Simulation summary

Task: estimate the LDA result for Cuᵢ⁰ in InGa₅N₅As (space group Cm, #8) (36-atom cell).
Answer: density of states within about 0.4 eV of the Fermi level 0.101 states/eV per atom

Q: What does GFN1-xTB (tight binding) give for Zn_Nb (site 2 of 3) in 4H-NbSe₂ (1 in 12) (remark: doubtful: it relaxed to a cell whose proportions differ from the given one's by over 8%)?
A: The density of states within about 0.4 eV of the Fermi level is 1.037 states/eV per atom.

Task: estimate the HSE06 result for Zr₄N₅ (space group C2/m, #12).
Answer: density of states within about 0.4 eV of the Fermi level 0.176 states/eV per atom

Q: What does PBEsol give for Lu₁₀CuAu (space group I4/mmm, #139)?
A: The density of states within about 0.4 eV of the Fermi level is 1.247 states/eV per atom.